First-principles data

Within r²SCAN, Ni₂CuGa₂ (space group P4/mbm) is found to have a volume-normalised absorption cross-section of a small spherical particle in water over 400–700 nm of 15 μm²/μm³ and a volume-normalised absorption cross-section of a small spherical particle in water over 700–1350 nm of 8.1 μm²/μm³. Within r²SCAN, Mg₄Pd₂PtAg (space group R3̄m) is found to have a volume-normalised absorption cross-section of a small spherical particle in water over 400–700 nm of 28 μm²/μm³ and a volume-normalised absorption cross-section of a small spherical particle in water over 700–1350 nm of 1.8 μm²/μm³. V₃CrRu₄ (space group Pmmm) was studied in r²SCAN, where its volume-normalised absorption cross-section of a small spherical particle in water over 400–700 nm equals 7.1 μm²/μm³ and its volume-normalised absorption cross-section of a small spherical particle in water over 700–1350 nm equals 3.6 μm²/μm³. Mg₂Zr₂Pd₃ (space group R3m) was studied in r²SCAN, where its volume-normalised absorption cross-section of a small spherical particle in water over 400–700 nm equals 20 μm²/μm³ and its volume-normalised absorption cross-section of a small spherical particle in water over 700–1350 nm equals 6.6 μm²/μm³. Within r2SCAN+rVV10, AgSbTe (space group C2/m) is found to have a volume-normalised absorption cross-section of a small spherical particle in water over 400–700 nm of 12 μm²/μm³ and a volume-normalised absorption cross-section of a small spherical particle in water over 700–1350 nm of 4.1 μm²/μm³. Within r²SCAN, Y₂Pt₄CuAl₃ (space group P4̄m2) is found to have a volume-normalised absorption cross-section of a small spherical particle in water over 400–700 nm of 23 μm²/μm³ and a volume-normalised absorption cross-section of a small spherical particle in water over 700–1350 nm of 5.0 μm²/μm³. Sr₂Cu₃InGa₄ (space group P4̄m2) was studied in r²SCAN, where its volume-normalised absorption cross-section of a small spherical particle in water over 400–700 nm equals 25 μm²/μm³ and its volume-normalised absorption cross-section of a small spherical particle in water over 700–1350 nm equals 5.0 μm²/μm³. BaMgAu₄Sn₂ (space group R3̄m) was studied in r²SCAN, where its volume-normalised absorption cross-section of a small spherical particle in water over 400–700 nm equals 16 μm²/μm³ and its volume-normalised absorption cross-section of a small spherical particle in water over 700–1350 nm equals 3.2 μm²/μm³. Within r2SCAN+rVV10, In₂Bi (space group Immm) is found to have a volume-normalised absorption cross-section of a small spherical particle in water over 400–700 nm of 8.7 μm²/μm³ and a volume-normalised absorption cross-section of a small spherical particle in water over 700–1350 nm of 1.7 μm²/μm³. Lu₇Te (space group Cmcm) was studied in r²SCAN, where its volume-normalised absorption cross-section of a small spherical particle in water over 400–700 nm equals 18 μm²/μm³ and its volume-normalised absorption cross-section of a small spherical particle in water over 700–1350 nm equals 5.7 μm²/μm³. Within r²SCAN, LaAl₂ (space group Imma) is found to have a volume-normalised absorption cross-section of a small spherical particle in water over 400–700 nm of 12 μm²/μm³ and a volume-normalised absorption cross-section of a small spherical particle in water over 700–1350 nm of 4.3 μm²/μm³. Within r²SCAN, AgAu₇Ga₂ (space group I4/mmm) is found to have a volume-normalised absorption cross-section of a small spherical particle in water over 400–700 nm of 26 μm²/μm³ and a volume-normalised absorption cross-section of a small spherical particle in water over 700–1350 nm of 1.2 μm²/μm³. Within r²SCAN, Ta4SiSe8 (space group F-43m) is found to have a volume-normalised absorption cross-section of a small spherical particle in water over 400–700 nm of 11 μm²/μm³ and a volume-normalised absorption cross-section of a small spherical particle in water over 700–1350 nm of 4.0 μm²/μm³. Within r²SCAN, SrIrSn2Ge (space group I4mm) is found to have a volume-normalised absorption cross-section of a small spherical particle in water over 400–700 nm of 17 μm²/μm³ and a volume-normalised absorption cross-section of a small spherical particle in water over 700–1350 nm of 4.9 μm²/μm³. LaAuSi (space group P6₃/mmc) was studied in r²SCAN, where its volume-normalised absorption cross-section of a small spherical particle in water over 400–700 nm equals 17 μm²/μm³ and its volume-normalised absorption cross-section of a small spherical particle in water over 700–1350 nm equals 6.2 μm²/μm³. Pd8Si (space group I4/mmm) was studied in r²SCAN, where its volume-normalised absorption cross-section of a small spherical particle in water over 400–700 nm equals 18 μm²/μm³ and its volume-normalised absorption cross-section of a small spherical particle in water over 700–1350 nm equals 3.6 μm²/μm³. V₁₀Si₆B (space group P3̄1m) was studied in r²SCAN, where its volume-normalised absorption cross-section of a small spherical particle in water over 400–700 nm equals 14 μm²/μm³ and its volume-normalised absorption cross-section of a small spherical particle in water over 700–1350 nm equals 5.0 μm²/μm³. Within r²SCAN, Mg₂VRh₃ (space group Cmmm) is found to have a volume-normalised absorption cross-section of a small spherical particle in water over 400–700 nm of 8.9 μm²/μm³ and a volume-normalised absorption cross-section of a small spherical particle in water over 700–1350 nm of 3.9 μm²/μm³. Within r²SCAN, Zr₄Sb₃ (space group I4̄3d) is found to have a volume-normalised absorption cross-section of a small spherical particle in water over 400–700 nm of 16 μm²/μm³ and a volume-normalised absorption cross-section of a small spherical particle in water over 700–1350 nm of 6.1 μm²/μm³. Within r²SCAN, Ti₄Pd₅Zn (space group P4/mmm) is found to have a volume-normalised absorption cross-section of a small spherical particle in water over 400–700 nm of 18 μm²/μm³ and a volume-normalised absorption cross-section of a small spherical particle in water over 700–1350 nm of 4.9 μm²/μm³. Within r²SCAN, Ti₅FeZn₄ (space group P4/mmm) is found to have a volume-normalised absorption cross-section of a small spherical particle in water over 400–700 nm of 14 μm²/μm³ and a volume-normalised absorption cross-section of a small spherical particle in water over 700–1350 nm of 4.6 μm²/μm³. Within r²SCAN, Sr₂Pd₃CuSb₄ (space group P4̄m2) is found to have a volume-normalised absorption cross-section of a small spherical particle in water over 400–700 nm of 26 μm²/μm³ and a volume-normalised absorption cross-section of a small spherical particle in water over 700–1350 nm of 7.1 μm²/μm³. Within r²SCAN, CaPdAl₉ (space group P6₃/mmc) is found to have a volume-normalised absorption cross-section of a small spherical particle in water over 400–700 nm of 7.9 μm²/μm³ and a volume-normalised absorption cross-section of a small spherical particle in water over 700–1350 nm of 2.8 μm²/μm³. CaMg2Au4Ga (space group R-3m) was studied in r²SCAN, where its volume-normalised absorption cross-section of a small spherical particle in water over 400–700 nm equals 13 μm²/μm³ and its volume-normalised absorption cross-section of a small spherical particle in water over 700–1350 nm equals 3.7 μm²/μm³. CaSn₅ (space group Cmmm) was studied in r²SCAN, where its volume-normalised absorption cross-section of a small spherical particle in water over 400–700 nm equals 11 μm²/μm³ and its volume-normalised absorption cross-section of a small spherical particle in water over 700–1350 nm equals 2.1 μm²/μm³. Within r²SCAN, Y₂Ir₄GeSi₃ (space group P4̄m2) is found to have a volume-normalised absorption cross-section of a small spherical particle in water over 400–700 nm of 17 μm²/μm³ and a volume-normalised absorption cross-section of a small spherical particle in water over 700–1350 nm of 6.2 μm²/μm³. AgIn (space group C2/m) was studied in r²SCAN, where its volume-normalised absorption cross-section of a small spherical particle in water over 400–700 nm equals 9.6 μm²/μm³ and its volume-normalised absorption cross-section of a small spherical particle in water over 700–1350 nm equals 2.6 μm²/μm³. Within r²SCAN, Ta₆NiGa₂ (space group P6̄2m) is found to have a volume-normalised absorption cross-section of a small spherical particle in water over 400–700 nm of 12 μm²/μm³ and a volume-normalised absorption cross-section of a small spherical particle in water over 700–1350 nm of 3.9 μm²/μm³. Ni₄AuGa₃ (space group P4/mmm) was studied in r²SCAN, where its volume-normalised absorption cross-section of a small spherical particle in water over 400–700 nm equals 23 μm²/μm³ and its volume-normalised absorption cross-section of a small spherical particle in water over 700–1350 nm equals 6.2 μm²/μm³. ScFe₄B (space group P6/mmm) was studied in r²SCAN, where its volume-normalised absorption cross-section of a small spherical particle in water over 400–700 nm equals 15 μm²/μm³ and its volume-normalised absorption cross-section of a small spherical particle in water over 700–1350 nm equals 4.4 μm²/μm³. YNi₂Sn₂ (space group I4/mmm) was studied in r²SCAN, where its volume-normalised absorption cross-section of a small spherical particle in water over 400–700 nm equals 17 μm²/μm³ and its volume-normalised absorption cross-section of a small spherical particle in water over 700–1350 nm equals 11 μm²/μm³. La₂CdSi₂ (space group P4/mbm) was studied in r²SCAN, where its volume-normalised absorption cross-section of a small spherical particle in water over 400–700 nm equals 14 μm²/μm³ and its volume-normalised absorption cross-section of a small spherical particle in water over 700–1350 nm equals 4.0 μm²/μm³.